DFT-r2SCAN predicts that AlGa₂P₂As in I4/mmm has a unit cell volume of 206.8 Å³ and a number of atoms in the cell of 12.
DFT (LDA) gives Zn₂PdY₃ in P-3m1 a unit cell volume of 124.1 Å³ and a number of atoms in the cell of 6.
PET-OMAD-S (machine-learned potential) gives chalcopyrite CuBS₂ a unit cell volume of 220.0 Å³, a number of atoms in the cell of 16 and a volume per atom of 13.75 Å³.
r2SCAN0 gives Mg2Ag2Ga2Se3S3 in P1 a unit cell volume of 281.5 Å³ and a number of formula units Z of 1.
PET-OMAD-S (machine-learned potential) predicts that AlRh₄Zr₂Sb in R-3m has a unit cell volume (hexagonal axes, Z = 3) of 388.1 Å³ and a volume per atom of 16.17 Å³.
OFR2 predicts that Hf₄BN₃ in Pm-3m has a unit cell volume of 95.24 Å³, a number of atoms in the cell of 8 and a volume per atom of 11.90 Å³.
DFT-r2SCAN gives Y5Sn2Te5 in I4/mmm a unit cell volume of 715.9 Å³, a number of atoms in the cell of 24 and a volume per atom of 29.83 Å³.
PET-OMat-S (machine-learned potential) predicts that TiWNS in P-6m2 has a unit cell volume (Z = 2) of 100.9 Å³.